Calculated properties

## wurtzite AlN [P63mc, hexagonal], temperature: 300, grain: 20
PBEsol results
lattice thermal conductivity along c at 300 K by the Boltzmann equation in PBEsol: 288.20 W/(m K)
measured: thermal conductivity 260 W/(m K) (ceramic, >99.8% purity)

## tetragonal Sn2Cu2Sr [I4/mmm, tetragonal]
r²SCAN results
states at Fermi level with spin-orbit coupling: 0.31 per eV per atom

## orthorhombic NpAuFrSe3 [Cmcm, orthorhombic]
r2SCAN+rVV10 results
site moments (Au): -0.05 μB
site moments (Np): 3.11 μB

## TiV3 [Fm-3m]
PBEsol results
formation energy: 0.07 eV/atom

## Co7Ge [Pmm2]
r²SCAN results
mean energy of a set of vacancies: 1.34 eV

## NiFe2O4 [P4122]
the RPA on the spins' coupling (on r2SCAN+U's orbitals) results
lead of parallel spins by the RPA: -205 meV per magnetic atom

## monoclinic Cu3GeSe2S2 [C2, monoclinic]
r²SCAN results
shear modulus: 29.7 GPa
Young's modulus: 79.3 GPa
Poisson ratio: 0.33
density: 5.18 g/cm³
hydrostatic bulk modulus: 78.9 GPa
universal anisotropy index: 0.93

## monoclinic SnPd2Ba [C2/m, monoclinic]
PBEsol results
density of states within about 0.4 eV of the Fermi level: 0.581 states/eV per atom

## trigonal CrInCu2O4 [P-3m1, trigonal]
r2SCAN+U results
rms displacement along one axis at 0 K (Cu): 0.050 Å
rms displacement along one axis at 0 K (In): 0.033 Å
rms displacement along one axis at 0 K (Cr): 0.037 Å
rms displacement along one axis at 0 K (O): 0.051 Å

## Na2SnF4 [C2/c]
r²SCAN results
electron density of states mass: 1.1 m_e
effective density of conduction states at 300 K: 2.9e+19 per cm³
distance to the next conduction band: 0.37 eV
hole mass: 6.3 m_e
hole density of states mass: 14 m_e
effective density of valence states at 300 K: 1.4e+21 per cm³

## monoclinic AlAu6Zr [C2/m, monoclinic]
r²SCAN results
absorption of a small sphere in water (400 to 700 nm): 14 μm²/μm³
absorption of a small sphere in water (700 to 1350 nm): 3.4 μm²/μm³

## Sc5AuAl4 [P4/mmm]
r²SCAN results
lattice constant a: 3.381 Å
lattice constant c: 16.86 Å
density: 4.564 g/cm³
mean distance to the nearest neighbour: 2.918 Å
shortest distance between two atoms: 2.915 Å

## triclinic C12H11HgI2N9O [P-1, triclinic]
r2SCAN+rVV10 results
electrons per atom (filled shells, N 2p): 3.3
band centre from the valence band top (filled shells, N 2p): -4.41 eV
electrons per atom (filled shells, H 1s): 0.6
band centre from the valence band top (filled shells, H 1s): -6.27 eV
electrons per atom (filled shells, I 5p): 5.5
band centre from the valence band top (filled shells, I 5p): -0.61 eV

## monoclinic SrGeVO5 [C2/c, monoclinic]
r2SCAN+U results
energy above hull: 1 meV/atom
density: 4.84 g/cm³

## monoclinic NbCrCa2O6 [P21/c, monoclinic]
r²SCAN results
density: 4.66 g/cm³
energy above competing phases: -27 meV/atom
cohesive energy: 6.19 eV/atom

## rhombohedral In2Cd3S6 [R3, rhombohedral]
r2SCAN+rVV10 results
band centre from the valence band top (filled shells, S 3p): -2.06 eV

## rhombohedral TaSc2CsO6 [R-3, rhombohedral]
r²SCAN results
formation energy: -3.30 eV/atom

## hexagonal ordered W0.875Mo0.125Se2 [P-6m2, hexagonal], Mo vacancy
r2SCAN+rVV10 with HSE06 band edges results
transition level above valence band (0/-1): 0.49 eV
transition level below conduction band (0/-1): 0.99 eV
transition level above valence band (-1/-2): 1.01 eV
transition level below conduction band (-1/-2): 0.48 eV

## tetragonal AgAlS2 (110) deposited on cubic ZnS (110)
r2SCAN+rVV10 results
remark: this method missed its lab check
valence offset (film less substrate): 0.33 eV
conduction offset (film less substrate): 0.14 eV

## orthorhombic ScLa2SbO7 [Imma, orthorhombic]
r²SCAN results
highest polar longitudinal frequency: 696 cm-1

## triclinic Ti4Ca4GeSi3O20 [P1, triclinic]
r²SCAN results
remark: signs depend on the cell's orientation
piezoelectric stress coefficient (e11): -0.03 C/m²
piezoelectric stress coefficient (e12): 1.06 C/m²
piezoelectric stress coefficient (e13): 0.26 C/m²
piezoelectric stress coefficient (e14): 0.06 C/m²
piezoelectric stress coefficient (e15): -0.03 C/m²
piezoelectric stress coefficient (e16): -0.65 C/m²

## rhombohedral LuLaPS [R3m, rhombohedral]
PBEsol results
lowest optical phonon at the zone centre (negative if imaginary): 105.5 cm⁻¹
resistivity from phonons at 300 K (in the basal plane): 15.28 μΩ cm
resistivity from phonons at 300 K (along c): 13.95 μΩ cm
electron-phonon coupling constant λ: 0.254
electrons' mean free path at 300 K: 11.57 nm

## cubic AgPdYLa [F-43m, cubic]
r²SCAN results
colour CIELAB (L*): 72
colour CIELAB (a*): -1
colour CIELAB (b*): 7
colour CIELAB (C*): 7

## rhombohedral Al2Sc2YN5 [R3m, rhombohedral], -2% (0001) biaxial strain
r²SCAN results
lattice constant a: 3.063 Å
lattice constant c: 38.54 Å
density: 4.816 g/cm³
mean distance to the nearest neighbour: 2.163 Å
shortest distance from Al to its first shell of neighbours: 2.086 Å
longest distance from Al to its first shell of neighbours: 2.116 Å

## Mg4LaZn3 [P4/mmm]
HISS results
density of states within about 0.2 eV of the Fermi level: 0.541 states/eV per atom

## monoclinic C12H6O2Br4 [C2, monoclinic]
HSE06 results
calculated least direct gap: 4.09 eV
calculated band gap with spin-orbit coupling: 3.99 eV

## tetragonal Ga2TiZn [P4/mmm, tetragonal], at the lattice parameters of MgTiGa2
HSE06 results
density of states within about 0.2 eV of the Fermi level: 0.245 states/eV per atom
mean Fermi velocity: 8.094 10⁵ m/s

## CdZnSe2 [Cm], electrons
r2SCAN + SOC results
highest power factor over relaxation time (300 K): 1.3 ×10¹⁰ W/(m K² s)
highest power factor over relaxation time (600 K): 3.6 ×10¹⁰ W/(m K² s)
highest power factor over relaxation time (900 K): 6.5 ×10¹⁰ W/(m K² s)

## HfTiCSb [P63mc]
r²SCAN results
states at the Fermi level: 0.55 per eV per atom

## La27Pt17Sn [P1]
r²SCAN results
bulk modulus: 61 GPa

## trigonal Mo4Hf5 [P-3m1, trigonal]
HSE06 results
calculated band gap: 0.00 eV

## Y10RhAl3 [P63/mmc], (10-11) surface, ending in 2 Y over 2 Y and 3 Y
r²SCAN results
work function: 2.89 eV